* S4Br2O15 [P1, #1]: r²SCAN+rVV10 mean net atomic charge of S from Bader analysis 3.90 e, mean net atomic charge of Br from Bader analysis 1.32 e, mean net atomic charge of O from Bader analysis -1.22 e
* Bi2Sb4O8Te [P-1, #2]: MACE-MPA-0 (machine-learned potential) wavenumber of the lowest-lying optical phonon at the Brillouin zone centre (negative if imaginary) 32.44 1/cm
* stannite Cu2HgGeTe4 [I-42m]: r²SCAN+rVV10 principal EFG component Vzz at the Te site 40.7 ×10²¹ V/m², EFG asymmetry parameter η at the Te site 0.58
* WSBr4 (tungsten sulfide tetrabromide) [P-1, #2], pressure: 2 GPa: LDA average electron effective mass 2.10 m_0
* ZrNi9Zn2 [P4/mmm]: r²SCAN Im ε_inter at ħω = 3 eV 15, Im ε_inter at ħω = 5 eV 6.9
* Cr4InAlC2 [P-6m2, #187]: r²SCAN bulk modulus 119 GPa
* InAlS3 [P63/mmc], -1% biaxial strain in the (10-10) plane: HSE06@PBE calculated bandgap 2.20 eV
* Cs2PtCl3F [Amm2, #38]: HSE06 calculated minimum direct band gap 3.72 eV, calculated SOC-corrected band gap 3.48 eV, calculated Eg^dir (with SOC) 3.48 eV
* Mg6Ag2Al [Immm, #71]: r²SCAN ωp 4.85 eV, r.m.s. Fermi speed 7.66 ×10⁵ m/s, ρ0λ product 17.1 ×10⁻¹⁶ Ω m², minimum plasma frequency 4.61 eV, Drude plasma energy (maximum over directions) 4.99 eV, ρλ product along the best axis 15.9 ×10⁻¹⁶ Ω m²
* α-B [R-3m]: r²SCAN + SOC intrinsic thermopower at 900 K with a scattering rate proportional to the density of states 885 uV/K
* C18H6Ag2N14 [P2_1/c, #14]: r²SCAN+rVV10 shifted to the HSE06 gap calculated offset of the absorption onset above the band gap 0.00 eV, photon energy hν at the 10 per micron onset of direct absorption 1.97 eV, direct contribution to the absorption coefficient at 589 nm 4.6 per μm, ideal solar cell efficiency η (thickness L = 0.5 μm, direct absorption) 22.7 %
* stannite Cu2CdSiTe4 [I-42m]: HSE06 lattice parameter a 6.165 angstrom, unit-cell parameter c 11.90 angstrom, mass density 5.713 g/cc, mean nearest-neighbour (NN) spacing 2.591 angstrom, minimum distance from Cu to its nearest neighbors 2.596 angstrom, longest Cu–neighbour distance in the first coordination sphere 2.596 angstrom [observed: a = 6.12, c = 11.79 Å (tetragonal), density = 5.8811 g/cm³ (tetragonal, calculated from X-ray cell)]
* AgBi2S3Cl [P21/m]: HSE06 + SOC thermopower S (undoped, best-conducting direction, 600 K) -377 uV/K, thermopower S (undoped, best-conducting direction, 900 K) -199 uV/K, undoped Seebeck coefficient along the second-best conducting direction at 600 K 307 uV/K, undoped Seebeck coefficient along the second-best conducting direction at 900 K 342 uV/K, S (undoped, third-best conducting axis, 600 K) 357 uV/K, S (undoped, third-best conducting axis, 900 K) 420 uV/K
* brannerite-type MnV2O6 [C2/m], (010) surface, ending in MnV2O6 over MnV2O6, from the bulk band edges: r²SCAN+U valence band maximum below the vacuum level 5.99 eV
* Pb3SnTe4 [P4/mmm, #123], Te 3d5/2 core level: HSE06 binding energy below the valence band edge 569.29 eV
* Co2B (dicobalt boride) [I4/mcm, #140], (332) surface: r²SCAN work function φ 4.90 eV